O2PdRh in R-3m, rhombohedral | r2SCAN | conventional cell volume (hexagonal axes, 12 atoms): 144.4 Å³
Pb3Be4S3Te4 in R3m | PET-OMat-S (machine-learned potential) | conventional cell volume (hexagonal axes, Z = 3): 1119 Å³
Ag3Sb3Te2 in P4/mmm | r2SCAN | conventional cell volume: 205.8 Å³ | number of atoms in the cell: 8
ordered Hf0.25Zr0.25Ti0.5N in Pmmm, orthorhombic | SevenNet-l3i5 (machine-learned potential) | conventional cell volume: 87.60 Å³ | number of atoms in the cell: 8
Al2Zr in P6/mmm, hexagonal | PBEsol | conventional cell volume (3 atoms): 53.01 Å³
FeP4Ru in P2/m, monoclinic | r2SCAN | conventional cell volume (Z = 1): 81.78 Å³ | volume per atom: 13.63 Å³
AsNbOY in P4/nmm, tetragonal | r2SCAN | conventional cell volume: 141.3 Å³ | number of atoms in the cell: 8
NbSbZr in Pnma, orthorhombic | PBEsol | conventional cell volume: 244.5 Å³ | number of atoms in the cell: 12
FeBi2Se4 in R-3m | rev-vdW-DF2 | conventional cell volume (hexagonal axes): 537.2 Å³ | number of formula units Z: 3 | volume per atom: 25.58 Å³
TaAu5 in Amm2 | PBEsol | conventional cell volume (12 atoms): 204.0 Å³
NbW in Cmmm, orthorhombic | LDA | conventional cell volume (4 atoms): 64.63 Å³ | volume per atom: 16.16 Å³
F5Li2Mn in C2/c, monoclinic | r2SCAN+rVV10 | conventional cell volume: 328.6 Å³ | number of formula units Z: 4 | volume per atom: 10.27 Å³
C12H10Br2O3 in P-1, triclinic | r2SCAN+rVV10 | conventional cell volume (54 atoms): 565.9 Å³
CdCs2Te2 in Ibam, orthorhombic | r2SCAN | conventional cell volume (20 atoms): 929.6 Å³ | volume per atom: 46.48 Å³
Al3BP3Sb in P3m1, trigonal | r2SCAN | conventional cell volume (8 atoms): 161.9 Å³
CdSr3F8 in C2/m | PET-MAD-S 1.6 (machine-learned potential) | conventional cell volume (Z = 2): 368.2 Å³